Calculated properties

compound, space group, method, remark, result
C15 Ni2Sc, -, r²SCAN, -, net moment per formula unit 0.00 μB
BaNpO3, Pnma, r²SCAN, -, total spin moment 0.00 μB/formula unit
LiSbS2, Fdd2, r²SCAN+rVV10, -, magnetic moment per formula unit 0.00 μB
NaCo4Se4, Cmmm, r²SCAN, -, M_tot per f.u. 0.00 μ_B
AgLiO2, C2/m, r²SCAN, -, magnetic moment 0.00 μB per formula unit
AlCuCo2, P4/mmm, GGA-PBEsol, another spin order may be lower, magnetic moment 1.22 μB per formula unit
Ti3NbZn2, P4/mmm, r²SCAN, -, total spin moment per formula unit 0.00 μB
Mn3O4, I41/amd, LDA, not the ground state; doubtful: it relaxed to a cell whose proportions differ from the given one's by over 8%, magnetic moment per formula unit 9.00 μB
AlMnLa2Se6, P4/mmm, r²SCAN, another spin order may be lower, total magnetic moment 3.99 μB per formula unit
Zr4Sr23RaO32, Cmmm, r²SCAN, -, magnetic moment per formula unit 0.00 μB
TaVSe4, Cmmm, vdW-DF, another spin order may be lower, magnetic moment 1.76 μB per formula unit
TiHfC2, R-3m, r²SCAN, -, total spin moment per formula unit 0.00 μB
ScPb2SbO6, R3, r²SCAN, -, magnetic moment 0.00 μB/formula unit
melilite-type FeBa2Ge2O7, -, r²SCAN, -, total magnetic moment 0.00 μB per formula unit
SeS7, C2/c, r²SCAN+rVV10, -, total magnetic moment 0.00 μB per formula unit
TiK2O3, Cmc21, r²SCANh, -, magnetic moment per formula unit 0.00 μB
tetragonal zircon BiVO4, I41/amd, r²SCAN, -, magnetic moment 0.00 μB per formula unit
NiMoF6, R-3, LDA+U, -, M_tot per f.u. 0.00 μ_B
NbAlO4, I41md, r²SCANh, -, net magnetic moment 0.00 μB per formula unit
MnAg2SO6, R3, LAK, another spin order may be lower, magnetic moment 3.0 μB/formula unit
MnBaF4, Cmc21, rVV10, in its own antiferromagnetic order, magnetic moment 0.00 μB/formula unit
AgCs, R-3m, r²SCAN+rVV10, -, total magnetic moment per formula unit 0.00 μB
Cu3PO4, P-3m1, r²SCAN, -, total spin moment 0.00 μB per formula unit
In5Cd2Pt4Cs, P4/nmm, r²SCAN+rVV10, -, magnetic moment 0.00 μB/formula unit
ZrBe2F8, I4/m, r²SCAN0, -, magnetic moment per formula unit 0.00 μB
Ga4GeAs3, P-43m, r²SCAN, -, magnetic moment per formula unit 0.00 μB
Cd31GeSe24S8, Cm, HSEsol, -, magnetic moment 0.00 μB/formula unit
Al2BeS4, P-42m, r²SCAN, -, total spin moment 0.00 μB per formula unit
Pt3V2SSe9, P3m1, rVV10, another spin order may be lower, total magnetic moment per formula unit 2.49 μB
CoRhLaCa, Amm2, PBEsol+SOC, another spin order may be lower, magnetic moment 0.69 μB/formula unit
PdNiMg2Sb2, P-4m2, r²SCAN+rVV10, -, net moment 0.00 μB/formula unit
Ga3Co2Mn, P4/mmm, rVV10, other calculations of this phase find no net moment, net moment per formula unit 2.45 μB